DFT results

- Pt4Pd (space group C2/m, No. 12): EAM (force field) unit cell volume (Z = 2) 149.4 Å³